Task: estimate the r2SCAN+rVV10 result for P63/mmc BN(0001) on Fm-3m Al(111) (remark: this method missed its lab check).
Answer: static permittivity of the film along the normal 3.27

Task: estimate the r2SCAN+rVV10 result for Fd-3m La2Hf2O7(110) on Fm-3m Pt(110) (remark: this method missed its lab check).
Answer: static permittivity of the film along the normal 25.1